Simulation summary

PBEsol, harmonic predicts that ErCo2In (space group Pmma) has a ratio of the lowest phonon gap's upper edge to its lower (1 if there is no gap) by PBEsol of 1, a zero-point energy by PBEsol of 25.6 meV per atom and a vibrational entropy at 298 K by PBEsol of 151.6 J/(mol K).